formula  symmetry  case  functional  remark  result
WO₈P₂  C2/m, No. 12  O vacancy defect (v(O)), site 8j at 0.11 0.26 0.11  DFT-HSE06  further charges may be stable  (+1/+2) defect level above the top of the valence band 2.64 eV; (+1/+2) defect level below the bottom of the conduction band 0.96 eV
Ba3MgSi2  Ibam  -  DFT-r2SCAN  -  E_above_hull 77 meV/atom; energy of cohesion 3.25 eV atom⁻¹; crystallographic density D_x 3.92 g/cm³
CdMg7S6Se2  P3m1  -  SevenNet-l3i5 (machine-learned potential)  without LO-TO splitting  top zone-centre optical mode 375 cm⁻¹
BaV(SO4)2  R-3  at 600 K  r²SCAN+U  -  lattice thermal conductivity κ_L of an individual 100 nm crystallite along the a axis 1.6 W/mK; intragrain lattice thermal conductivity along b for a grain size of 100 nm 1.6 W/mK; lattice contribution to the thermal conductivity along c within one grain of size 100 nm 1.1 W/mK
Nb₂Ta₂C₃  C2/m, No. 12  -  DFT-r2SCAN  -  interband ε_2 at 0.5 eV 34; interband ε_2 at 0.75 eV 33; interband ε_2 at 1 eV 32; interband ε_2 at 1.25 eV 28; interband ε_2 at 1.5 eV 27; interband ε_2 at 2 eV 21
Ni₂LiP₃O₁₀  P2₁/m, No. 11  -  DFT-HSE06  -  magnitude of the largest Ni magnetic moment within atomic spheres 1.75 μ_B
URb₂Cs₃O₆  C2/m, No. 12  -  DFT-r2SCAN  -  DOS(E_F) (with SOC) 0.36 per eV per atom
Si₀.₆₈₇₅Ge₀.₁₈₇₅Sn₀.₁₂₅–SiGe (Ge content 81.25%) heterointerface, coherently strained to (110)-oriented Ge  -  -  HSE06+SOC  -  band offset CBM(second layer) − CBM(first layer) 0.185 eV; band offset VBM(first layer) − VBM(second layer) -0.208 eV; calculated bandgap of the first layer 0.827 eV; calculated bandgap of the second layer 0.804 eV
MnBa₂O₃  C2/c, No. 15  -  r²SCAN+U  -  average self-force constant of Ba 98 N/m; average self-force constant of Mn 184 N/m; average self-force constant of O 103 N/m
amorphous aluminum-nitrogen (50 at.% Al and 50 at.% N)  -  Cl interstitial (Clᵢ), mean over sites, Fermi level at the valence band's top, against Cl2 molecules  DFT-r2SCAN  the same calculation in HSE06 failed its lab check in oxides; a learned potential made the glass  defect formation energy (q = +1) 1.36 eV; defect formation energy (q = 0) 1.76 eV; defect formation energy (q = -1) 2.42 eV
FeCaB₄  Cmmm, No. 65  -  DFT-r2SCAN  -  magnetization M 0.0 μB per atom
CuPd₂  Immm, No. 71  -  DFT-r2SCAN  -  shear modulus of elasticity 50 GPa; Young's modulus 137 GPa
PdPt3In4  Im-3m  -  r²SCAN+SOC  -  D(E) averaged from about 0.2 eV below to about 0.2 eV above E_F 0.320 states/eV per atom
NaCu₂CmF₈  I422, No. 97  -  r²SCAN shifted to the HSE06 gap  -  refractive index at 589 nm (E ⊥ c) 1.55; refractive index along the c axis at 589 nm 1.59
PtMnLaGe₂  I-4m2, No. 119  -  DFT (LDA)  -  mean atomic volume 18 Å³/atom
As₂Te₂Se  R-3m, No. 166  temperature: 900, carriers: electrons, doping: 19  AMSET, without screening, in r²SCAN with spin-orbit coupling  -  Seebeck coefficient calculated with AMSET at 900 K and an electron concentration of 10¹⁹ cm⁻³ -378 μV/K